DFT results

## a-Fe68B12Nb12Co8
r²SCAN results
remark: a learned potential made the glass
harmonic heat capacity (500 K): 0.432 J/(g K)
harmonic heat capacity (600 K): 0.438 J/(g K)

## melt-quenched amorphous Se56Si36Ge8
r²SCAN+rVV10 results
remark: a learned potential made the glass
harmonic heat capacity (500 K): 0.396 J/(g K)
harmonic heat capacity (600 K): 0.402 J/(g K)

## melt-quenched amorphous In2O3-SnO2-Ga2O3 (33.1 mol% In2O3 and 4.8 mol% Ga2O3, balance SnO2)
r²SCAN+rVV10 results
remark: a learned potential made the glass
harmonic heat capacity (100 K): 0.161 J/(g K)
harmonic heat capacity (150 K): 0.237 J/(g K)
harmonic heat capacity (200 K): 0.296 J/(g K)
harmonic heat capacity (250 K): 0.340 J/(g K)
harmonic heat capacity (300 K): 0.371 J/(g K)
harmonic heat capacity (400 K): 0.411 J/(g K)

## melt-quenched amorphous Ga2O3-In2O3-ZnO (32 mol% Ga2O3 and 32 mol% In2O3, balance ZnO)
r²SCAN+rVV10 results
remark: a learned potential made the glass
harmonic heat capacity (500 K): 0.495 J/(g K)
harmonic heat capacity (600 K): 0.510 J/(g K)

## amorphous Si63La37 oxide
r²SCAN+rVV10 results
remark: a learned potential made the glass
harmonic heat capacity (100 K): 0.206 J/(g K)
harmonic heat capacity (150 K): 0.299 J/(g K)
harmonic heat capacity (200 K): 0.373 J/(g K)
harmonic heat capacity (250 K): 0.432 J/(g K)
harmonic heat capacity (300 K): 0.480 J/(g K)
harmonic heat capacity (400 K): 0.549 J/(g K)

## amorphous Co73B22Sc5
r²SCAN results
remark: a learned potential made the glass
harmonic heat capacity (100 K): 0.230 J/(g K)
harmonic heat capacity (150 K): 0.327 J/(g K)
harmonic heat capacity (200 K): 0.386 J/(g K)
harmonic heat capacity (250 K): 0.423 J/(g K)
harmonic heat capacity (300 K): 0.448 J/(g K)
harmonic heat capacity (400 K): 0.477 J/(g K)

## melt-quenched amorphous Si46Te31S23
r²SCAN+rVV10 results
remark: a learned potential made the glass
harmonic heat capacity (100 K): 0.212 J/(g K)
harmonic heat capacity (150 K): 0.273 J/(g K)
harmonic heat capacity (200 K): 0.315 J/(g K)
harmonic heat capacity (250 K): 0.343 J/(g K)
harmonic heat capacity (300 K): 0.361 J/(g K)
harmonic heat capacity (400 K): 0.383 J/(g K)

## a-Zr41Ca27Hf23Cu9
r²SCAN results
remark: a learned potential made the glass; the alloy has partly unmixed
harmonic heat capacity (100 K): 0.201 J/(g K)
harmonic heat capacity (150 K): 0.232 J/(g K)
harmonic heat capacity (200 K): 0.244 J/(g K)
harmonic heat capacity (250 K): 0.251 J/(g K)
harmonic heat capacity (300 K): 0.254 J/(g K)
harmonic heat capacity (400 K): 0.258 J/(g K)

## melt-quenched amorphous In2O3–ZnO–Ga2O3–SiO2 (52.4 mol% In2O3, 29 mol% ZnO, 8.9 mol% Ga2O3, 9.7 mol% SiO2)
r²SCAN+rVV10 results
remark: a learned potential made the glass
harmonic heat capacity (100 K): 0.180 J/(g K)
harmonic heat capacity (150 K): 0.261 J/(g K)
harmonic heat capacity (200 K): 0.322 J/(g K)
harmonic heat capacity (250 K): 0.367 J/(g K)
harmonic heat capacity (300 K): 0.399 J/(g K)
harmonic heat capacity (400 K): 0.440 J/(g K)

## melt-quenched amorphous SiO2–B2O3–CaO (69.1 mol% SiO2, 23.5 mol% B2O3, 7.4 mol% CaO)
r²SCAN+rVV10 results
remark: a learned potential made the glass; the cells have voids
harmonic heat capacity (500 K): 1.03 J/(g K)
harmonic heat capacity (600 K): 1.11 J/(g K)

## melt-quenched amorphous SiO2-Al2O3 (molar ratio 93.6:6.4)
r²SCAN+rVV10 results
remark: a learned potential made the glass; the cells have voids
harmonic heat capacity (100 K): 0.259 J/(g K)
harmonic heat capacity (150 K): 0.411 J/(g K)
harmonic heat capacity (200 K): 0.540 J/(g K)
harmonic heat capacity (250 K): 0.648 J/(g K)
harmonic heat capacity (300 K): 0.739 J/(g K)
harmonic heat capacity (400 K): 0.878 J/(g K)

## melt-quenched amorphous Al2O3-HfO2 (molar ratio 69.5:30.5)
r²SCAN+rVV10 results
remark: a learned potential made the glass
harmonic heat capacity (500 K): 0.684 J/(g K)
harmonic heat capacity (600 K): 0.718 J/(g K)

## melt-quenched amorphous Si0.87Mg0.13O0.61N0.84
r²SCAN+rVV10 results
remark: a learned potential made the glass
harmonic heat capacity (100 K): 0.204 J/(g K)
harmonic heat capacity (150 K): 0.361 J/(g K)
harmonic heat capacity (200 K): 0.501 J/(g K)
harmonic heat capacity (250 K): 0.621 J/(g K)
harmonic heat capacity (300 K): 0.722 J/(g K)
harmonic heat capacity (400 K): 0.873 J/(g K)

## melt-quenched amorphous As48Se35Ga17
r²SCAN+rVV10 results
remark: a learned potential made the glass; the alloy has partly unmixed
harmonic heat capacity (100 K): 0.222 J/(g K)
harmonic heat capacity (150 K): 0.270 J/(g K)
harmonic heat capacity (200 K): 0.293 J/(g K)
harmonic heat capacity (250 K): 0.306 J/(g K)
harmonic heat capacity (300 K): 0.313 J/(g K)
harmonic heat capacity (400 K): 0.320 J/(g K)

## melt-quenched amorphous Se79Si15As6
r²SCAN+rVV10 results
remark: a learned potential made the glass
harmonic heat capacity (100 K): 0.227 J/(g K)
harmonic heat capacity (150 K): 0.272 J/(g K)
harmonic heat capacity (200 K): 0.299 J/(g K)
harmonic heat capacity (250 K): 0.314 J/(g K)
harmonic heat capacity (300 K): 0.324 J/(g K)
harmonic heat capacity (400 K): 0.335 J/(g K)

## melt-quenched amorphous Sc2O3–TiO2–ZrO2–La2O3 (19.1 mol% Sc2O3, 35.5 mol% TiO2, 32.9 mol% ZrO2, 12.5 mol% La2O3)
r²SCAN+rVV10 results
remark: a learned potential made the glass
harmonic heat capacity (100 K): 0.199 J/(g K)
harmonic heat capacity (150 K): 0.312 J/(g K)
harmonic heat capacity (200 K): 0.399 J/(g K)
harmonic heat capacity (250 K): 0.463 J/(g K)
harmonic heat capacity (300 K): 0.509 J/(g K)
harmonic heat capacity (400 K): 0.566 J/(g K)